Calculated properties

[rev-vdW-DF2] AuCu3-type YPt₃: unit cell volume = 69.12 Å³, number of formula units Z = 1
[SevenNet-0 (machine-learned potential)] tetragonal Ba₄BiSb (I4mm, No. 107): conventional cell volume (Z = 2) = 540.7 Å³